formula	space group	case	method	remark	result
tetragonal Bi2AgCa	P4/mmm	-	r²SCAN+rVV10	-	permittivity at 633 nm (ε1) -7.8; permittivity at 633 nm (ε2) 9.7
cubic NpPaK2O6	Fm-3m	-	r2SCAN	-	magnetisation 0.14 T
monoclinic Hf3O3N2	Cm	substitutional S on the N site, Wyckoff position 2a (0.82, 0, 0.06)	r²SCAN with HSE06 band edges	-	zero phonon line (hole capture at charge 0) 3.80 eV; relaxation energy (hole capture at charge 0) 0.96 eV; mean phonon energy (hole capture at charge 0) 51 meV; lower bound on the Huang Rhys factor (hole capture at charge 0) 18.8; classical barrier to nonradiative capture (hole capture at charge 0) 2.11 eV; emission peak if radiative (hole capture at charge 0) 2.84 eV
monoclinic Cd3HgSb3As2P3	P2_1	-	HSE06	-	theoretical band gap 1.35 eV
Co4Pt5	I4/mmm	-	r2SCAN	-	states at Fermi level with spin-orbit coupling 0.65 per eV per atom; cohesive energy with spin-orbit coupling 5.01 eV/atom
CeNi4PdH7	F-43m	-	r2SCAN	-	plasmonic quality −ε1/ε2 at 633 nm 0.27; sunlight absorbed by an opaque piece 47 %; daylight through a 10 nm film 37 %; mean interband ε2 from 800 to 2500 nm 35
rhombohedral Cu2Ni7La3	R-3m	-	r2SCAN	-	nearest neighbours (Ni–Cu) 2.48 Å; nearest neighbours (Ni–Ni) 2.52 Å; nearest neighbours (La–Ni) 2.90 Å; nearest neighbours (La–Cu) 2.93 Å
melt-quenched amorphous Se-Si-Te (39 at.% Si and 11 at.% Te, balance Se)	-	-	r²SCAN+rVV10	a learned potential made the glass	mean Born charge (Se) -1.23 e; mean Born charge (Si) 1.80 e; mean Born charge (Te) -0.80 e
tetragonal Hf3Ba8Sb4O24	I4/mmm	-	HSE06	-	theoretical band gap with spin-orbit coupling 5.22 eV
tetragonal Au4MgLa2Si3	P-4m2	-	r2SCAN	-	colour CIELAB (L*) 76; colour CIELAB (a*) -1; colour CIELAB (b*) -1; colour CIELAB (C*) 2
orthorhombic FeCs2Se2	Ibam	-	r²SCAN+rVV10 shifted to the HSE06 gap	-	refractive index at 589 nm (along a) 2.06; refractive index at 589 nm (along b) 2.05; refractive index at 589 nm (along c) 2.71
KLi2P	R-3m	-	HSE06	-	theoretical smallest direct gap 1.315 eV; hole mass (harmonic mean over directions) 0.463 m_e
Sc5Sn2Si2	Cmce	-	r2SCAN	-	resistivity times mean free path along worst axis 65.4 ×10⁻¹⁶ Ω m²
tetragonal Ag8Sc	I4/mmm	-	r2SCAN	-	bulk modulus 100 GPa
rhombohedral Ga4NAs2P	R3m	at a pressure of 7.5 GPa	r2SCAN	-	density of states within about 0.2 eV of the Fermi level 0.050 states/eV per atom
orthorhombic Co2TaScSb2	Pmn2_1	-	r2SCAN	-	mean Bader basin volume (Sc) 11.0 Å³; mean Bader basin volume (Ta) 15.5 Å³; mean Bader basin volume (Co) 15.4 Å³; mean Bader basin volume (Sb) 24.7 Å³